Computed values

At the DFT-r2SCAN level, MnCuKS₃ (P2₁/m, #11) shows a 3p orbital population per K atom (occupied states) of 6.0, a potassium 3p band centre (filled states only, Fermi level at zero) of -14.32 eV, a 3d orbital population per Cu atom (occupied states) of 9.6, a copper 3d band centre (filled states only, Fermi level at zero) of -2.67 eV, a 3d orbital population per Mn atom (occupied states) of 5.3 and a manganese 3d band centre (filled states only, Fermi level at zero) of -3.88 eV.

According to r2SCAN+rVV10, SnHgAg₂Br₆ (R3, #146) has a 4d orbital population per Ag atom (occupied states) of 9.9, a centroid of the occupied Ag 4d PDOS (E_VBM = 0) of -2.49 eV, a 5d orbital population per Hg atom (occupied states) of 10, a centroid of the occupied Hg 5d PDOS (E_VBM = 0) of -6.52 eV, a 5s orbital population per Sn atom (occupied states) of 1.9 and a centroid of the occupied Sn 5s PDOS (E_VBM = 0) of -5.26 eV.

At the r2SCAN+rVV10 level, SnCrSe₂ (P2₁/m, #11) shows a 3d orbital population per Cr atom (occupied states) of 4.8, a chromium 3d band centre (filled states only, Fermi level at zero) of -2.26 eV, a 5s orbital population per Sn atom (occupied states) of 1.8, a tin 5s band centre (filled states only, Fermi level at zero) of -6.41 eV, a 5p orbital population per Sn atom (occupied states) of 2.1 and a 4p orbital population per Se atom (occupied states) of 4.5.

At the DFT-r2SCAN level, Li₆RbSbO₆ (R3̄m, #166) shows a 4p orbital population per Rb atom (occupied states) of 5.9, a centroid of the occupied Rb 4p PDOS (E_VBM = 0) of -9.85 eV, a 5s orbital population per Sb atom (occupied states) of 0.7, a centroid of the occupied Sb 5s PDOS (E_VBM = 0) of -7.07 eV, a 5p orbital population per Sb atom (occupied states) of 1.1 and a centroid of the occupied Sb 5p PDOS (E_VBM = 0) of -3.85 eV.